Simulation summary

## pyroxmangite (MnSiO3)
r2SCAN+U results
bulk modulus: 99 GPa
observed: MnSiO3 (clinopyroxene P21/c): bulk modulus 102 GPa

## DyWB4 (Pbam)
r²SCAN results
bulk modulus: 232 GPa

## SrLaPt6P2 (P2/m)
r²SCAN results
bulk modulus: 151 GPa

## Y2Pt4CuSi3 (P-4m2)
r²SCAN results
bulk modulus: 162 GPa

## TiGeF6 (Fm-3m)
r²SCAN results
bulk modulus: 66 GPa

## V2MnGa (Immm)
r²SCAN results
bulk modulus: 102 GPa

## CaMg9Au3 (C2/m)
r²SCAN results
bulk modulus: 57 GPa

## YMgGa4 (P-6m2)
r²SCAN results
bulk modulus: 68 GPa

## YPd7 (Fm-3m)
r²SCAN results
bulk modulus: 158 GPa

## MnNi4 (I4/m)
LDA results
remark: doubtful
bulk modulus: 238 GPa

## Th3PaC4 (R-3m)
r²SCAN results
bulk modulus: 147 GPa

## PbB2O4 (Cccm)
MACE-MPA-0 (machine-learned potential) results
bulk modulus: 104 GPa

## C4H16Cl2CuN4O8 (P-1)
r2SCAN+rVV10 results
bulk modulus: 18 GPa

## Mg3In2Ga2 (P-1)
r²SCAN results
bulk modulus: 46 GPa

## KAlTaN3 (Cc)
r2SCAN+rVV10 results
bulk modulus: 143 GPa

## chalcopyrite CdSiAs2
r2SCAN+rVV10 results
bulk modulus: 71 GPa